Computed values

r²SCAN+rVV10 predicts that monoclinic TaO2(ClO2) in C2, No. 5 has a volume per atom of 15 Å3/atom. r²SCAN+rVV10 predicts that tetragonal palladium monosulfide has a wavenumber of the softest optical phonon of 86 cm⁻¹ and a highest optical phonon frequency for q → 0 including the nonanalytic term of 395 cm⁻¹.